DFT results

We ran OFR2 on Cd2SiGeP4 [I-4] and found that its formation energy per atom is -0.19 eV atom⁻¹.
We ran PBEsol on VNbO4 [P21/m] ([001]–[100] shear strain: +2.25%) and found that its DOS within ~0.4 eV of EF is 0.336 states/eV per atom, its spin polarization near the Fermi level is 65.65 %, its maximum spin magnetic moment on a single atom is 1.519 Bohr magnetons, its energy difference ΔE with respect to the unstrained lattice is 0.572 meV atom⁻¹ and its stress in shear is 0.473 GPa.
When CaSnF6(110) surface [Fm-3m] (outermost layer 2 F, subsurface CaSnF2) is calculated with r²SCAN, the energy of occupied surface states above the valence band maximum is 1.73 eV and the mean of the two principal surface stresses (tension positive) is 0.1 N/m.
We ran r2SCAN+U and HSE06 on Cr4OF11 [P2] (remark: signs depend on the cell's orientation) and found that its e14 component of the piezoelectric stress tensor is 0.01 C m⁻², its e16 component of the piezoelectric stress tensor is -0.09 C m⁻², its e21 component of the piezoelectric stress tensor is -0.02 C m⁻², its e22 component of the piezoelectric stress tensor is -0.04 C m⁻², its e23 component of the piezoelectric stress tensor is -0.03 C m⁻² and its e25 component of the piezoelectric stress tensor is 0.01 C m⁻².
We ran r²SCAN on Ag3ZrTe4(010) surface [Pm] (remark: perhaps lowered by a distortion) and found that its E_surf is 0.14 J m-2.
When RbNaCu2F6 [Pmmm] is calculated with r2SCAN+U, the ⟨q_Bader⟩(Rb) is 0.90 e, the ⟨q_Bader⟩(Na) is 0.93 e, the ⟨q_Bader⟩(Cu) is 1.45 e and the ⟨q_Bader⟩(F) is -0.79 e.
We ran revTPSS on neptunium (Np) [P4/nmm] (remark: doubtful) and found that its average band velocity magnitude at EF is 2.150 10⁵ m/s.
When cesium hexafluoroiridate(IV) (Cs2IrF6) [P-3m1] is calculated with r²SCAN, the net spin moment is 0.00 μ_B/atom.
We ran r2SCAN+rVV10 on Cd3AsI2Br [Pm] and found that its volume per atom is 35.8 A^3/atom.
We ran r2SCAN with spin–orbit coupling on MgPTe3 [C2/m] (remark: The undoped crystal's own electrons and holes change the coefficient by 10 μV/K or more up to 10¹⁸ per cm³ at 900 K, and the second set's often at heavier doping and lower temperature too. Those values hang on the gap, and on giving electrons and holes the same relaxation time. r2SCAN usually makes a gap too narrow. HSE06 gives these bands a gap of 1.44 eV) and found that its thermopower S (undoped, best-conducting direction, 600 K) is -225 μV/K, its thermopower S (undoped, best-conducting direction, 900 K) is -230 μV/K, its Seebeck coeff. (intrinsic, 2nd most conductive direction, 600 K) is -327 μV/K, its Seebeck coeff. (intrinsic, 2nd most conductive direction, 900 K) is -273 μV/K, its intrinsic Seebeck coefficient along the least conductive principal axis at 600 K is -119 μV/K and its intrinsic Seebeck coefficient along the least conductive principal axis at 900 K is -84 μV/K.
We ran r²SCAN on Ga substituting for Si in Cu2HgSiS3Te [Cm] (1 in 4) and found that its ΔE_sub is -0.16 eV.
We ran r2SCAN+rVV10 on C4H6CuN6S2 [P21/c] and found that its energy above the convex hull is 229 meV atom⁻¹, its cohesive energy Ec is 4.40 eV atom⁻¹ and its density is 2.15 g/cm^3.
We ran HSE06 on interstitial O (O_i) diffusion in silicon carbide (SiC) [P63mc] (4H, neutral charge state) and found that its barrier to migration along the (0 0 1) plane is 3.15 eV.
We ran r²SCAN on the (110) surface of GaTi3Ge3TaO16 [Cmmm] and found that its E_surf is 1.02 J m-2.
When Gd2N [R-3m] is calculated with PBEsol, the density is 8.641 g/cm^3, the mean NN distance is 2.410 Å, the a-axis lattice constant is 3.482 Å, the c is 18.04 Å and the avg. NN distance at the Gd site (3 neighbors) is 2.410 Å.
When Pmmn TaNi3(100) on I41/amd TbPO4(110) is calculated with r2SCAN+rVV10 (remark: this method failed a lab check: work of separation), the work of separation (WoS) is 1.00 J m-2.
When BaRhBi [C2/m] is calculated with r2SCAN+rVV10, the unscreened plasma energy of the conduction electrons is 2.38 eV, the minimum Drude plasma frequency over polarization directions is 2.01 eV, the energy of the lowest plasmon mode is 10.53 eV, the solar-weighted absorptance of an optically thick sample is 53 %, the visible light transmittance of a 10 nm film is 41 % and the hyperbolic window width is 0.00 eV.
We ran r²SCAN on MgZnPdO4 [Imma] (at a temperature of 300 K) and found that its phonon thermal conductivity along the a axis is 22 W/mK, its κ_lat (b axis) is 32 W/mK and its κL,c is 25 W/mK.
We ran r²SCAN on PbSb2O6-type strontium metaantimonate (at a temperature of 300 K) and found that its phonon frequency at which cumulative κ_lat reaches 50% of the total is 77 cm-1 and its phonon frequency at which cumulative κ_lat reaches 90% of the total is 273 cm-1.
We ran r²SCAN on Nb5Fe [C2/m] and found that its DOS within ~0.2 eV of EF is 0.779 states/eV per atom, its spin polarization near the Fermi level is 3.30 % and its maximum spin magnetic moment on a single atom is 1.697 Bohr magnetons.
When SrMo2O5(SeO3)2 [P-1] is calculated with r2SCAN+rVV10, the theoretical Eg (1L) is 3.23 eV and the theoretical minimum direct band gap of the monolayer is 3.29 eV.
We ran r2SCAN+rVV10 on Cs4SnBr6 [R-3c] and found that its volume per atom is 41.5 A^3/atom.
When In4P3Sb [Amm2] (+0.75% biaxial strain in the (100) plane) is calculated with SOGGA, the energy difference ΔE with respect to the unstrained lattice is 1.092 meV atom⁻¹ and the average in-plane normal stress (+ tensile, − compressive) is 0.862 GPa.
We ran r2SCAN+rVV10 on Fm-3m Au(110) on I-43m Li3NbO4(100), fit 3 (remark: this method failed a lab check: work of separation) and found that its work of separation (WoS) is 0.616 J m-2.